Computed values

crystal  symmetry  system  method  V/N [Å³ per atom]
MgCd6S7  No. 160  (0001) in-plane biaxial strain of +0.75%  DFT-HSE06  25.3